Calculations on the (0001) surface of CuPt-ordered In2SbAs (space group R3m) (ending in In over As) with r2SCAN+rVV10 yield a work function of 3.30 eV.

Calculations on the (110) surface of Ag4CuZn5 (space group No. 123) (4.2 Å thick) with r²SCAN yield a work function of 4.40 eV.

With r²SCAN, we obtain for the (20-1) surface of Y2RhZn (space group No. 11) a work function of 3.15 eV.

With DFT-LDA, we obtain for the (001) surface of CmAs (space group No. 225) (8.7 Å thick) a work function of 3.97 eV.

Calculations on a (10-10)-oriented film of Rh2In2Sn (≈8-Å-thick layer with the outermost In substituted by Pb, indices in the ordered crystal's lattice basis) with r²SCAN yield a work function of 4.19 eV.

With r²SCAN, we obtain for the (210) surface of Al3TiN4 (space group No. 221) (top layer Al2N2, then AlTiN2) a work function of 3.36 eV.

With GGA-PBEsol, we obtain for the (001) surface of YScN2 (space group No. 141) (13.9 Å thick) a work function of 3.29 eV.

With r2SCAN+rVV10, we obtain for the (310) surface of antiperovskite La3PbC a work function of 2.58 eV.

Calculations on the (100) surface of Sc6Ir7Al16 (space group Fm-3m) (ending in 4 Al over Sc) with r²SCAN yield a work function of 4.11 eV.

With r²SCAN, we obtain for the (110) surface of CeIrSi (space group P213) a work function of 2.58 eV.

With r²SCAN, we obtain for the (100) surface of BaPdTl (space group No. 57) a work function of 1.92 eV.

With DFT-LDA, we obtain for the (11-20) surface of Be2Hf (space group P6/mmm) (5.7 Å film) a work function of 4.47 eV.

Calculations on the (112) surface of Mn6AlSi (space group P4/mmm) with r²SCAN yield a work function of 4.59 eV.

Calculations on the (100) surface of LaNi2In (space group Pmma) (ending in Ni over LaNiIn) with r²SCAN yield a work function of 3.74 eV.

With r²SCAN, we obtain for the (101) surface of Ba2Nb5O9 (space group No. 123) (top layer half a plane of O, then BaNbO, NbO, BaNbO, 2 O and Nb2O2) a work function of 2.27 eV.

With r²SCAN, we obtain for the (110) surface of V3S (space group No. 133) a work function of 3.31 eV.